rhombohedral InGa2BP4 (space group R3m), in the unit cell of InGa2BAs4 by AM05 => calculated lowest direct bandgap 0.161 eV
wurtzite InP (space group P63mc), V on In's site, in the growth that favours it most by r²SCAN+rVV10 with HSE06 band edges => formation energy (EF = Eg/2) 1.56 eV
Ca2Ir3Ga5 (space group Ibam) by r2SCAN meta-GGA => σ_abs/V for a small spherical nanoparticle in water at λ = 400–700 nm 17 μm²/μm³, σ_abs/V for a small spherical nanoparticle in water at λ = 700–1350 nm 7.0 μm²/μm³
Zr4NbTe4 (space group I4/m) by r2SCAN meta-GGA => reflectivity for light of wavelength 450 nm 38 %, reflectivity for light of wavelength 550 nm 44 %, reflectivity for light of wavelength 633 nm 51 %, reflectivity for light of wavelength 650 nm 52 %
orthorhombic YNiGa (space group Pnma) by r2SCAN meta-GGA => V/N 17.8 Å3/atom
orthorhombic Sc5Pt6In (space group Immm) by r2SCAN meta-GGA => free-carrier plasma energy without interband screening 5.03 eV, minimum unscreened plasma energy over polarizations 4.21 eV, lowest plasmon energy ħω_pl 12.15 eV, −ε′/ε″ (633 nm) 0.87, solar energy absorption of an opaque layer 35 %, fraction of daylight transmitted by a 10-nm-thick film 51 %
rhombohedral BaZnS2O8 (space group R-3) by r2SCAN meta-GGA => V/N 12.7 Å3/atom
orthorhombic BaNiSn3 (space group Pmn2_1) by r2SCAN meta-GGA => electronic density of states N(EF) with SO coupling 0.28 per eV per atom